Calculated properties

* triclinic In₂Te₄S (space group #2), temperature: 300, bands: hse06, carriers: electrons, doping: 19: AMSET without the carriers' screening of phonons (r²SCAN's bands fitted to HSE06's, with spin-orbit coupling) electron mobility at room temperature (AMSET) 183 cm² V⁻¹ s⁻¹, AMSET electron mobility along the second-best axis at room temperature 161 cm² V⁻¹ s⁻¹, fraction of electron scattering due to polar phonons in the pure crystal at room temperature 97 %, electron POP scattering rate at room temperature (undoped crystal) 47.0 per ps, electron mobility at n = 10¹⁹ cm⁻³ and 300 K (AMSET) 137 cm² V⁻¹ s⁻¹, σ (AMSET, ne = 10¹⁹ cm⁻³, T = 300 K) 219 S/cm